First-principles data

Task: estimate the DFT-LDA result for ZrIr4Ga (space group F-43m, No. 216).
Answer: conventional cell volume 378.3 Å³ and number of formula units Z 4

Q: What does r²SCAN0 give for alpha-Zn3P2 (space group P4_2/nmc, No. 137)?
A: The conventional cell volume is 734.4 Å³ and the number of atoms in the cell is 40.

Task: estimate the r2SCAN meta-GGA result for Cu2B2SSe3 (space group P1, No. 1).
Answer: conventional cell volume (16 atoms) 258.5 Å³

Q: What does DFT (PBEsol) give for V2Mo (space group Fmmm)?
A: The conventional cell volume is 164.7 Å³, the number of formula units Z is 4 and the volume per atom is 13.73 Å³.

Task: estimate the HSE06+D3 result for SBr3 (space group Cm, No. 8).
Answer: conventional cell volume (Z = 4) 517.6 Å³

Task: estimate the r2SCAN meta-GGA result for La2Cu5Al12 (space group R-3m, No. 166).
Answer: conventional cell volume (hexagonal axes) 946.8 Å³ and number of atoms in the cell 57

Task: estimate the r2SCAN meta-GGA result for Cd31ReO16Te16 (space group C2).
Answer: conventional cell volume 3036 Å³ and number of formula units Z 2

Q: What does DFT (PBE) give for LaCrGe3 (space group P63/mmc)?
A: The conventional cell volume (Z = 2) is 192.4 Å³.

Task: estimate the DFT (PBEsol) result for Pt2AuIn (space group P4/mmm, No. 123).
Answer: conventional cell volume 65.80 Å³, number of formula units Z 1 and volume per atom 16.45 Å³

Task: estimate the r²SCAN+rVV10 result for KCd4As3 (space group R-3m, No. 166).
Answer: conventional cell volume (hexagonal axes) 620.2 Å³ and number of formula units Z 3

Task: estimate the r²SCAN+rVV10 result for Li3Sc3Te2O12 (space group R3).
Answer: conventional cell volume (hexagonal axes) 649.8 Å³ and number of atoms in the cell 60

Q: What does RPBE give for schreibersite (Fe3P)?
A: The conventional cell volume is 369.0 Å³ and the number of formula units Z is 8.

Q: What does PBE+U give for Ag4NiF7 (space group F-43m, No. 216)?
A: The conventional cell volume (48 atoms) is 877.9 Å³ and the volume per atom is 18.29 Å³.

Task: estimate the ωB97X result for hexagonal LiO.
Answer: conventional cell volume (8 atoms) 65.73 Å³

Q: What does r2SCAN meta-GGA give for SrAl2S4 (space group I422, No. 97)?
A: The conventional cell volume (14 atoms) is 331.1 Å³ and the volume per atom is 23.65 Å³.

Task: estimate the r2SCAN meta-GGA result for B2 RhBe.
Answer: conventional cell volume (2 atoms) 21.16 Å³

Task: estimate the DFT (PBEsol) result for Cd3Pb2Se3TeS (space group Cm, No. 8).
Answer: conventional cell volume 635.9 Å³, number of atoms in the cell 20 and volume per atom 31.80 Å³

Task: estimate the PET-OMat-S (machine-learned potential) result for TiZrO4 (space group P4/nbm, No. 125).
Answer: conventional cell volume 129.4 Å³, number of formula units Z 2 and volume per atom 10.78 Å³

Task: estimate the r2SCAN meta-GGA result for Sr2AuSb (space group I4/mmm, No. 139).
Answer: conventional cell volume (Z = 2) 244.9 Å³

Q: What does r2SCAN meta-GGA give for RhIr2Te5Se (space group Cm, No. 8)?
A: The conventional cell volume is 420.7 Å³, the number of formula units Z is 2 and the volume per atom is 23.37 Å³.

Task: estimate the PET-OMAD-S (machine-learned potential) result for SiGe7 (space group P-43m).
Answer: conventional cell volume (8 atoms) 179.0 Å³

Task: estimate the r²SCAN+rVV10 result for Ag2MgSnSe4 (space group I-42m).
Answer: conventional cell volume (Z = 2) 431.5 Å³

Task: estimate the r²SCAN+U result for MgCoGeO4 (space group Imma, No. 74).
Answer: conventional cell volume (Z = 4) 293.4 Å³ and volume per atom 10.48 Å³

Task: estimate the r²SCAN+rVV10 result for PaO2Cl (space group Cmcm, No. 63).
Answer: conventional cell volume (16 atoms) 247.2 Å³ and volume per atom 15.45 Å³

Q: What does B3LYP give for Hg2SO4 (space group P2/c, No. 13)?
A: The conventional cell volume is 259.0 Å³ and the number of formula units Z is 2.

Q: What does PET-OMat-S (machine-learned potential) give for Zr2Au (space group I4/mcm, No. 140)?
A: The conventional cell volume (12 atoms) is 255.1 Å³.

Task: estimate the r2SCAN meta-GGA result for Ag7Au3Al (space group P3m1, No. 156).
Answer: conventional cell volume (Z = 1) 198.8 Å³ and volume per atom 18.07 Å³

Q: What does r2SCAN meta-GGA give for Sc2PtGa (space group P4/mmm, No. 123)?
A: The conventional cell volume is 72.72 Å³ and the number of formula units Z is 1.

Q: What does optB88-vdW give for Ba2TaOsO6 (space group P4/mmm, No. 123)?
A: The conventional cell volume (Z = 1) is 136.8 Å³ and the volume per atom is 13.68 Å³.

Q: What does r²SCAN+rVV10 give for K2Ca7 (space group P-3m1)?
A: The conventional cell volume is 424.3 Å³ and the number of formula units Z is 1.

Q: What does r²SCAN+rVV10 give for Ag3SbS3 (space group Cc, No. 9)?
A: The conventional cell volume is 618.8 Å³ and the number of formula units Z is 4.

Task: estimate the SevenNet-0 (machine-learned potential) result for BaAuLiGe2 (space group I-4m2).
Answer: conventional cell volume (Z = 2) 227.6 Å³ and volume per atom 22.76 Å³